- orthorhombic WCoP [No. 62]: GGA-PBE conventional cell volume 146.5 Å³, number of atoms in the cell 12